{"formula": "V10Ge3Si3", "sg": "Fmm2", "xc": "DFT-r2SCAN", "plasma frequency [eV]": 1.32, "rms Fermi velocity [×10⁵ m/s]": 1.74, "resistivity times mean free path [×10⁻¹⁶ Ω m²]": 54.4, "lowest plasma frequency [eV]": 1.27, "highest plasma frequency [eV]": 1.38, "resistivity times mean free path along best axis [×10⁻¹⁶ Ω m²]": 52.4}
{"formula": "tetragonal Sn2La4O", "sg": "I4/mmm", "xc": "DFT-r2SCAN", "calculated band gap with spin-orbit coupling [eV]": 0.00}
{"formula": "cubic ordered Mg0.75Hg0.25S", "sg": "P-43m", "case": "(100) slab, terminated by Hg (out of MgHg), with 2 S beneath, from the bulk band edges", "xc": "DFT-HSE06", "surface ionization energy [eV]": 6.87}
{"formula": "hexagonal Tb5Si3B", "sg": "P63/mcm", "case": "(10-10) slab, Si-terminated, with Tb beneath", "xc": "DFT-r2SCAN", "outer atoms move out from slab middle (Si) [Å]": -0.15}
{"formula": "monoclinic CuNb2P", "sg": "P21/m", "xc": "DFT-r2SCAN", "field gradient Vzz (Cu) [×10²¹ V/m²]": 2.52, "field gradient's asymmetry (Cu)": 0.38, "quadrupole coupling size (Cu) [MHz]": 13.4, "highest NQR line (Cu) [MHz]": 6.86, "field gradient Vzz (P) [×10²¹ V/m²]": 0.94, "field gradient's asymmetry (P)": 0.63}
{"formula": "ZnP2N4", "sg": "R-3", "case": "(11-20) surface, ending in ZnP2 over 6 N", "xc": "DFT-r2SCAN", "calculated gap at face [eV]": 2.23}
{"formula": "rhombohedral InAg3La4", "sg": "R-3m", "xc": "DFT-r2SCAN", "unscreened plasma energy of free electrons [eV]": 3.24, "lowest plasmon [eV]": 10.92, "plasmonic quality −ε1/ε2 at 633 nm": 0.14, "sunlight absorbed by an opaque piece [%]": 42, "daylight through a 10 nm film [%]": 29, "width of hyperbolic range [eV]": 0.00}
{"formula": "2D heterostructure SnS/MoSSe", "xc": "r2SCAN+rVV10 with HSE06 band edges", "electron barrier from the lower sheet into the upper [eV]": 0.610}
{"formula": "Cs3InAs2", "sg": "Ibam", "xc": "r2SCAN + spin-orbit coupling", "valence spin splitting [meV]": 0.00, "valence spin splitting coefficient α [eV Å]": 0.00, "conduction spin splitting [meV]": 0.00, "conduction spin splitting coefficient α [eV Å]": 0.00}
{"formula": "tetragonal In5Ir4Ni", "sg": "P4/mmm", "xc": "DFT-r2SCAN", "field gradient Vzz (Ni) [×10²¹ V/m²]": -1.52, "field gradient's asymmetry (Ni)": 0.00, "quadrupole coupling size (Ni) [MHz]": 5.97, "highest NQR line (Ni) [MHz]": 2.98}
{"formula": "monoclinic SiAs", "sg": "C2/m", "case": "Ge on As's site, site 4i at 0.33 0 0.33", "xc": "r2SCAN+rVV10 with HSE06 band edges", "unpaired electrons (charge 0)": 1, "unpaired electrons (charge -1)": 0.00}
{"formula": "trigonal Sn6CuAu3Ni2", "sg": "P-31m", "xc": "HSE12", "calculated band gap [eV]": 0.00}
{"formula": "AgSbSe2", "sg": "C2/c", "xc": "r2SCAN + spin-orbit coupling", "valence spin splitting [meV]": 0.00, "valence spin splitting coefficient α [eV Å]": 0.00, "conduction spin splitting [meV]": 0.00, "conduction spin splitting coefficient α [eV Å]": 0.00}
{"formula": "double perovskite ReSr2LiO6", "sg": "I4/m", "case": "positive charge carriers (holes)", "xc": "HSE06 + spin-orbit coupling", "Seebeck coefficient at 300 K (doping 1e+18 per cm³) [μV/K]": 770, "Seebeck coefficient at 300 K (doping 1e+19 per cm³) [μV/K]": 571, "Seebeck coefficient at 300 K (doping 1e+20 per cm³) [μV/K]": 373, "Seebeck coefficient at 300 K (doping 1e+21 per cm³) [μV/K]": 179}
{"formula": "ScTi3Rh12", "sg": "P4/mmm", "xc": "DFT-r2SCAN", "bulk modulus [GPa]": 238}
{"formula": "MgCu2SnSe4", "sg": "Pmn21", "xc": "DFT-PBEsol", "calculated widest gap near the Fermi level [eV]": 0.634, "calculated gap between filled and empty levels [eV]": 0.055}
{"formula": "orthorhombic SnHfS3", "sg": "Pnma", "xc": "r2SCAN + spin-orbit coupling", "remark": "The undoped crystal's own electrons and holes change the coefficient by 10 μV/K or more up to 10¹⁸ per cm³ at 900 K, and the second set's often at heavier doping and lower temperature too. Those values hang on the gap, and on giving electrons and holes the same relaxation time. r2SCAN usually makes a gap too narrow. HSE06 gives these bands a gap of 1.67 eV", "undoped Seebeck coefficient (600 K) [μV/K]": -146, "undoped Seebeck coefficient (900 K) [μV/K]": -166}
{"formula": "cubic CaBa2SeO6", "sg": "Fm-3m", "case": "at a temperature of 600 K", "xc": "DFT-r2SCAN", "lattice thermal conductivity [W/(m K)]": 3.4, "isotopically pure lattice thermal conductivity [W/(m K)]": 3.4, "lattice thermal conductivity in 100 nm grains [W/(m K)]": 2.7, "lattice thermal diffusivity [mm²/s]": 1.2, "isochoric heat capacity [MJ/(m³ K)]": 2.81, "heat capacity weighted anharmonic linewidth percent of frequency": 2.9}
{"formula": "orthorhombic Ni5Mg7Ca", "sg": "Imm2", "xc": "DFT-r2SCAN", "states at the Fermi level per eV per atom of its element (Ca 3d)": 0.50, "states at the Fermi level per eV per atom of its element (Ni 3d)": 0.55}
{"formula": "rhombohedral LiNO3 (lithium nitrate)", "sg": "R-3c", "xc": "DFT-r2SCAN", "strongest infrared line [cm-1]": 1374, "strongest infrared line's intensity [km/mol]": 1825, "total infrared intensity [km/mol]": 2691, "highest polar longitudinal frequency [cm-1]": 1501}
{"formula": "orthorhombic ordered SrBr0.5Cl1.5", "sg": "Amm2", "xc": "r2SCAN+rVV10", "mean Bader basin volume (Sr) [Å³]": 19.2, "mean Bader basin volume (Br) [Å³]": 46.0, "mean Bader basin volume (Cl) [Å³]": 38.8}
{"formula": "La2(SeO3)3", "sg": "Pnma", "xc": "DFT-r2SCAN", "highest phonon frequency [cm-1]": 862, "highest longitudinal phonon frequency at gamma [cm-1]": 862, "mean phonon frequency [cm-1]": 336, "Debye temperature of the mean phonon frequency [K]": 645, "widest phonon gap [cm-1]": 162, "zero point energy [meV/atom]": 62.5}
{"formula": "Ba2MgBiSb", "sg": "Cmc21", "case": "(010) surface, ending in Ba over Bi", "xc": "r2SCAN+rVV10", "surface energy [J/m2]": 0.62}
{"formula": "karrooite (magnesium dititanate)", "case": "positive charge carriers (holes)", "xc": "HSE06 + spin-orbit coupling", "Seebeck coefficient at 600 K (doping 1e+18 per cm³) [μV/K]": 782, "Seebeck coefficient at 600 K (doping 1e+19 per cm³) [μV/K]": 584, "Seebeck coefficient at 600 K (doping 1e+20 per cm³) [μV/K]": 389, "Seebeck coefficient at 600 K (doping 1e+21 per cm³) [μV/K]": 211}